Computed values

[r²SCAN] Y4PdGa in C2/c: resistivity times mean free path along worst axis = 42.1 ×10⁻¹⁶ Ω m², spin polarisation of current = -12 %
[r2SCAN+rVV10] Ba2NiIn in Cm: resistivity times mean free path along worst axis = 57.9 ×10⁻¹⁶ Ω m²
[r2SCAN+U] CoIn2TeO8 in Cmmm: resistivity times mean free path along worst axis = 78.0 ×10⁻¹⁶ Ω m²
[r²SCAN] MgVIr2 in P4/mmm: resistivity times mean free path along worst axis = 11.0 ×10⁻¹⁶ Ω m², spin polarisation of current = -1 %